First-principles data

Within sX-LDA, monoclinic Ga2Se3 (applied [100]–[010] shear of +1.8%) is found to have a computed band gap of 1.8 eV. In the lab, unstrained Ga2Se3 (β, Cc) shows a band gap of 1.98 eV (300 K, electrical).
Within r2SCAN meta-GGA, YSc3Al8 (P3m1) is found to have a unscreened plasma energy of free electrons of 3.91 eV, a least unscreened plasma energy over polarisations of 3.81 eV, a lowest plasmon of 14.88 eV, a sunlight absorbed by an opaque piece of 40 %, a daylight through a 10 nm film of 18 % and a width of hyperbolic range of 0.00 eV.
Within r²SCAN+U, K2NaNpCl6 (P21/c) is found to have a band centre from the valence band top (filled shells, Cl 3p) of -3.11 eV.
Ag3Sn (I4/mmm) was studied in PBEsol+SOC, where its electron phonon coupling lambda equals 0.37, its three lowest branches share of lambda equals 40 %, its superconducting temperature equals 0.00 K, its superconducting temperature anisotropic equals 0.10 K, its Sommerfeld coefficient with phonon enhancement equals 4.2 mJ/(K² mol of formula units) and its states of both spins at Fermi level equals 0.33 per eV per atom. When Ag3Sn (Pmmn) is measured, the superconducting temperature is 1.36 K.
Within r²SCAN+rVV10, C2H12F6N2O6P2U2 (P-1) is found to have a shear modulus of 15.7 GPa, a Young's modulus of 41.6 GPa, a Poisson ratio of 0.33, a density of 4.30 g/cm³, a hydrostatic bulk modulus of 37.3 GPa and a universal anisotropy index of 3.0.
Zn2Sn2SbAs3 (C2) (at 300 kelvin) was studied in r²SCAN+rVV10, where its cubic forces at classical thermal displacements percent of harmonic equals 18, its four phonon percent of heat carrying phonons scattering equals 11 and its tunnelling percent of conductivity equals 1.
HeZn6O6 (Pm-3) was studied in r2SCAN meta-GGA, where its formation energy equals -1.4 eV/atom.
Li7Sr2CuN4 (Imm2) was studied in r2SCAN meta-GGA, where its electron mass (along a) equals 0.20 m_e and its electron mass (along b) equals 0.34 m_e.
Zr4RhAg (Cmmm) was studied in r2SCAN meta-GGA, where its states at the Fermi level equals 0.49 per eV per atom.
GaTaVO6 (P42nm) was studied in r²SCAN+U, where its net magnetic moment equals 0.0 μB/atom.
Ra3Y2Cu2PtO10 (C2/m) was studied in r²SCAN shifted to the HSE06 gap, where its onset of direct absorption at 1 per μm equals 3.41 eV, its computed onset above band gap equals 0.08 eV, its onset of direct absorption at 10 per μm equals 3.46 eV, its direct absorption at 589 nm equals 0.00 per μm and its efficiency of an ideal solar cell 0.5 μm thick by direct absorption equals 1.5 %.
Within optPBE-vdW, D03 Cu3Al is found to have a volume of 13 Å³/atom.
Within r²SCAN+rVV10, a (130) slab of ordered In0.2Al0.8N (I-4) is found to have a surface energy of 3.0 J/m2.
Within r2SCAN meta-GGA, M'-fergusonite HoTaO4 (at 600 kelvin) is found to have a cubic forces at classical thermal displacements percent of harmonic of 20, a four phonon percent of heat carrying phonons scattering of 9 and a tunnelling percent of conductivity of 14.
Within r²SCAN+rVV10, K2Sn2Se5 (C2/c) is found to have an elastic constant (C11) of 37.3 GPa, an elastic constant (C12) of 18.1 GPa, an elastic constant (C13) of 24.5 GPa, an elastic constant (C22) of 29.8 GPa, an elastic constant (C23) of 18.0 GPa and an elastic constant (C33) of 54.3 GPa.
Hg (R-3m) was studied in r2SCAN meta-GGA, where its formation energy equals 0.0 eV/atom.